## NbRuMo (space group P3m1)
DFT (LDA) results
volume of the unit cell (Z = 1): 45.01 Å³

## 2H-WSSe
r2SCAN+rVV10 results
volume of the unit cell: 115.5 Å³
number of atoms in the cell: 6

## Sr₂Au₃Ga (space group Pmm2)
DFT-PBEsol results
volume of the unit cell (Z = 1): 147.3 Å³

## LiAlO2 (space group I41/amd)
SCAN+rVV10 results
volume of the unit cell: 122.7 Å³
number of atoms in the cell: 16
volume per atom: 7.668 Å³

## marcasite-type CrSb₂
LAK results
volume of the unit cell (6 atoms): 150.8 Å³

## CrIr2Ag (space group P63/mmc)
DFT-r2SCAN results
volume of the unit cell: 116.0 Å³
number of formula units Z: 2

## Ca2Rh3CuSn4 (space group P-4m2)
DFT-r2SCAN results
volume of the unit cell (10 atoms): 214.1 Å³

## cubic RbPbI₃ (space group Pm3̄m)
r2SCAN+rVV10 results
volume of the unit cell (5 atoms): 245.3 Å³